First-principles data

## monoclinic Cd2Ba3Sb4 (C2/m, monoclinic)
r2SCAN+rVV10 results
plasmonic quality −ε1/ε2 at 532 nm: 0.00
reflectance at 532 nm: 44 %
transmittance of daylight through a film 10 nm thick: 29 %
contrast of the reflectance between polarisations at 532 nm: 3 points